Computed values

With r²SCAN, we obtain for NaMgBO3 (space group C2/m) a net moment per formula unit of 0.00 μB.